Computed values

With DFT (r2SCAN), we obtain for Zr2SiGeO8 in I-4m2 a unit cell volume of 272.9 Å³ and a number of formula units Z of 2. With SevenNet-0 (machine-learned potential), we obtain for Pt6Zn2N in P4/mmm (remark: doubtful: it relaxed to a cell whose proportions differ from the given one's by over 8%) a unit cell volume (9 atoms) of 126.5 Å³ and a volume per atom of 14.05 Å³. With DFT (r2SCAN), we obtain for Gd4Mo4O11 in Pbam a cell volume of 985.0 Å³ and a number of atoms in the cell of 76. With r2SCAN+U, we obtain for RbNpWO6 in Imma a unit cell volume of 623.2 Å³ and a number of formula units Z of 4. Calculations on Ga3AlP4 in P3m1 with PET-OMat-S (machine-learned potential) yield a cell volume of 334.3 Å³, a number of formula units Z of 2 and a volume per atom of 20.90 Å³. With DFT (r2SCAN), we obtain for TiVSi4 in Amm2 a volume of the unit cell (Z = 2) of 161.7 Å³. Calculations on PbS2 in Pnnm with DFT (LDA) yield a unit cell volume (6 atoms) of 157.4 Å³. Calculations on CmO2 in Fm-3m with DFT (r2SCAN) yield a unit cell volume of 159.2 Å³ and a number of atoms in the cell of 12. With DFT-PBEsol, we obtain for Ti4MoGa in P4/mcc a unit-cell volume (Z = 2) of 198.3 Å³ and a volume per atom of 16.52 Å³. With DFT (r2SCAN), we obtain for WMo2Ni3Pd3 in Ama2 a unit cell volume of 486.4 Å³ and a number of atoms in the cell of 36. Calculations on Y3InGe2 in Pnma with DFT (r2SCAN) yield a volume of the conventional unit cell of 597.6 Å³, a number of formula units Z of 4 and a volume per atom of 24.90 Å³. Calculations on LiSrP in P63/mmc with DFT (r2SCAN) yield a unit-cell volume of 133.3 Å³ and a number of formula units Z of 2. Calculations on Zr4B2SbS in P-6m2 with vdW-DF yield a cell volume V (8 atoms) of 148.0 Å³. With DFT-PBEsol, we obtain for ordered Al0.5Sc0.5N in C2/m a volume of the conventional unit cell of 157.0 Å³, a number of atoms in the cell of 16 and a volume per atom of 9.810 Å³. With DFT-PBEsol, we obtain for Hf2CdC in R3m a volume of the conventional unit cell (hexagonal axes) of 205.8 Å³, a number of formula units Z of 3 and a volume per atom of 17.15 Å³. With r2SCAN+rVV10, we obtain for CsMo3Te3 in P63/m a unit cell volume (14 atoms) of 409.1 Å³.